crystal; symmetry; functional; result
CsCl-type YAu; -; BLYP; "volume of the conventional unit cell 47.59 Å³; number of atoms in the cell 2; volume per atom 23.79 Å³"
SrAg2GeS4; Ama2; r²SCAN; unit cell volume (Z = 4) 719.0 Å³